| Compound | Method | Valence offset (film less substrate) [eV] | Conduction offset (film less substrate) [eV] |
|---|---|---|---|
| cubic FeSi(100) on tetragonal Cu2HgSiTe4(001) | r²SCAN+rVV10 with HSE06 band edges | -0.26 | 0.50 |